Calculated properties

1. TaRuIrCu in Pmmm, orthorhombic: SCAN+rVV10 cell volume 55.15 Å³, number of atoms in the cell 4, volume per atom 13.79 Å³
2. MoNAs in C2/m, monoclinic: PET-MAD-S 1.6 (machine-learned potential) cell volume (12 atoms) 170.2 Å³, volume per atom 14.19 Å³
3. BaMgAg2Al2 in P-3m1, trigonal: DFT (PBEsol) cell volume 140.2 Å³, number of atoms in the cell 6, volume per atom 23.36 Å³
4. Cs2NiPo2 in Immm, orthorhombic: r2SCAN meta-GGA cell volume (10 atoms) 401.0 Å³, volume per atom 40.10 Å³